Task: estimate the r2SCAN meta-GGA result for Au1 Pt3 Th4 (No. 44).
Answer: width of hyperbolic range 0.00 eV and mean interband ε2 from 800 to 2500 nm 37

Task: estimate the r2SCAN meta-GGA result for BaSr4Zn5 (P4/mmm).
Answer: width of hyperbolic range 0.00 eV and mean interband ε2 from 800 to 2500 nm 28

Task: estimate the r2SCAN meta-GGA result for Hf4 Pd1 (No. 139).
Answer: width of hyperbolic range 0.00 eV and mean interband ε2 from 800 to 2500 nm 45

Task: estimate the r2SCAN meta-GGA result for RhCuZn2 (I4/mmm).
Answer: width of hyperbolic range 0.00 eV and mean interband ε2 from 800 to 2500 nm 21

Task: estimate the r2SCAN meta-GGA result for Sr6Rh2Ag (P-31m).
Answer: width of hyperbolic range 0.00 eV and mean interband ε2 from 800 to 2500 nm 26

Task: estimate the r2SCAN meta-GGA result for Ga1 In4 Mg3 (No. 139).
Answer: width of hyperbolic range 0.00 eV and mean interband ε2 from 800 to 2500 nm 77

Task: estimate the r2SCAN meta-GGA result for Ca1 Mg3 Pd1 (No. 65).
Answer: width of hyperbolic range 0.00 eV and mean interband ε2 from 800 to 2500 nm 33

Q: What does r2SCAN meta-GGA give for Cu1 Rh3 Zr4 (No. 47)?
A: The width of hyperbolic range is 0.00 eV and the mean interband ε2 from 800 to 2500 nm is 39.